In experiments on B6As (rhombohedral, R-3m), the density is 3.58 g/cm³. When orthorhombic boron subarsenide in #63 is calculated with r2SCAN+rVV10, the density ρ is 3.59 g/cc, the decomposition energy ΔEd (compound minus competing phases) is 15 meV per atom and the cohesive energy (E_coh) is 6.03 eV atom⁻¹.
When Sn28.3Zn7.5O64.2 glass is calculated with r2SCAN+rVV10 (remark: a learned potential made the glass), the density ρ is 6.35 g/cc.